DFT results

| formula | space group | case | theory | remark | result |
|---|---|---|---|---|---|
| K2Ti5Se8 | Pm | - | r2SCAN | - | largest atomic moment 0.99 μB; magnetisation 0.04 T; size of the spin polarisation at Fermi level 49 %; lead of parallel spins over the best other order -21 meV per magnetic atom |
| MgLaPdAg | R3m, No. 160 | - | SevenNet-0 (machine-learned potential) | - | lowest optical phonon at the zone centre (negative if imaginary) 75.49 cm⁻¹ |
| In3PAs2 | I-4m2 | - | PBEsol | - | elastic constant C44 37.10 GPa; Poisson's ratio (Hill average) 0.295; Vickers hardness (empirical estimate) 4.216 GPa; longitudinal speed of sound in a polycrystal 4.244 km/s; transverse speed of sound in a polycrystal 2.287 km/s; elastic Debye temperature 252.6 K |
| Y4RhAg3 | P4/mmm | - | r2SCAN | metallic, and in good metals electrons carry most of the heat | bulk over shear modulus 2.78; longitudinal sound speed 4.09 km/s; transverse sound speed 2.02 km/s; mean sound speed 2.26 km/s; Debye temperature 238 K; minimum lattice thermal conductivity 0.56 W/(m K) |
| ScRhTe | F-43m | (110) surface, ending in ScRhTe over ScRhTe, from the bulk band edges | r2SCAN | - | surface electron affinity 2.76 eV |
| Y₂TeO₆ | P2₁2₁2₁, No. 19 | - | r2SCAN | - | mean on site force constant (Y) 223 N/m; mean on site force constant (Te) 773 N/m; mean on site force constant (O) 222 N/m |
| D022 TaNi₃ | - | - | r2SCAN | - | shear modulus 104 GPa; Young's modulus 274 GPa |
| P-4m2 InGaP2(112) [zincblende (110)] on Fm-3m Rb2Se(110) | - | - | r2SCAN+rVV10 with HSE06 band edges | - | valence offset (film less substrate) 0.89 eV; conduction offset (film less substrate) 0.04 eV |
| HfO₂ covered by largely disordered NiTa, interfacial oxygen 7 nm⁻² | - | - | r2SCAN with HSE06 band edges | a learned potential made the glass; doubtful | hole barrier 3.896 eV |
| Y₃Mg₃CuAgZn | P-6, No. 174 | - | r2SCAN | - | bulk modulus 61 GPa |
| KTP-type RTA | - | - | revPBE | - | formation energy -1.99 eV/atom |
| molybdenum tetraphosphide | C2/c, No. 15 | holes in the valence band | r2SCAN + SOC | The undoped crystal's own electrons and holes change the coefficient by 10 μV/K or more up to 10²⁰ per cm³ at 300 K, up to 10²⁰ at 600 K and up to 10²⁰ at 900 K, and the second set's often at heavier doping and lower temperature too. Those values, of which some even have their sign reversed, hang on the overlap, and on giving electrons and holes the same relaxation time. r2SCAN can close a real gap. HSE06 gives these bands a gap of 0.03 eV | Seebeck coefficient at 600 K (doping 1e+18 per cm³) -18 μV/K; Seebeck coefficient at 600 K (doping 1e+19 per cm³) -17 μV/K; Seebeck coefficient at 600 K (doping 1e+20 per cm³) 0 μV/K; Seebeck coefficient at 600 K (doping 1e+21 per cm³) 45 μV/K |
| manganese(IV) oxide | P4₂/m, No. 84 | at 300 K | r2SCAN+U | - | frequency below which heat is carried in 100 nm grains (50%) 165 cm-1; frequency below which heat is carried in 100 nm grains (90%) 332 cm-1 |
| Sc4Rh2Pt | R-3m | - | r2SCAN | - | colour CIELAB (L*) 79; colour CIELAB (a*) -5; colour CIELAB (b*) 18; colour CIELAB (C*) 19 |
| olivine-type magnesium thioaluminate | - | point defect N(S), site 4c at 0.42 0.25 0.29 | r2SCAN with HSE06 band edges | further charges may be stable | emission width at 300 K (electron capture at charge 0) 0.61 eV |
| carbon disulphide | Cmce, No. 64 | at 1.5 GPa | r2SCAN+D3(BJ) | - | lowest optical phonon at the zone centre (negative if imaginary) 56.14 cm⁻¹ |
| Sr5Sb3F | I4/mcm | - | r2SCAN+rVV10 | - | rms displacement at 298 K (Sr, c) 0.121 Å; rms displacement at 298 K (Sr, perpendicular to c) 0.119 Å; rms displacement at 298 K (Sb, c) 0.109 Å; rms displacement at 298 K (Sb, perpendicular to c) 0.104 Å; rms displacement at 298 K (F, c) 0.098 Å; rms displacement at 298 K (F, perpendicular to c) 0.116 Å |
| CaMg₂AsP | P3m1, No. 156 | 1 + 1 superlattice | r2SCAN | - | density 2.886 g/cm³; mean distance to the nearest neighbour 2.689 Å; lattice constant a 4.286 Å; lattice constant c 7.037 Å; mean distance from As to its 7 nearest neighbours 2.820 Å; mean distance from P to its 7 nearest neighbours 2.788 Å |
| BaUPO₂ | Cmcm, No. 63 | - | r2SCAN shifted to the HSE06 gap | - | theoretical onset above band gap 0.78 eV; onset of direct absorption at 10 per μm 2.25 eV; direct absorption at 589 nm 1.3 per μm; efficiency of an ideal solar cell 0.5 μm thick by direct absorption 16.5 % |
| Immm Ti3B4(001) on Pnma GeSe(100) | - | - | r2SCAN+rVV10 | - | shortest distance across 2.20 Å; interface dipole -0.14 eV |
| AuRhO2 | P63/mmc | at 600 K | r2SCAN | - | lattice thermal conductivity (a) 32 W/(m K); lattice thermal conductivity (b) 32 W/(m K); lattice thermal conductivity (c) 24 W/(m K) |
| Y₂PtCu | Pmn2₁, No. 31 | - | r2SCAN | - | plasma frequency 3.42 eV; rms Fermi velocity 3.86 ×10⁵ m/s; resistivity times mean free path 17.0 ×10⁻¹⁶ Ω m²; lowest plasma frequency 3.09 eV; highest plasma frequency 3.69 eV; resistivity times mean free path along best axis 14.0 ×10⁻¹⁶ Ω m² |
| SrPuO₄ | C2/m, No. 12 | - | r2SCAN | - | effective density of valence states at 300 K 3.4e+19 per cm³; distance to the next valence band of its spin 0.78 eV; distance to the valence top of the other spin 0.89 eV |
| Ba₂PtGaO₆ | R-3m, No. 166 | - | r2SCAN | - | states at Fermi level with spin-orbit coupling 0.34 per eV per atom |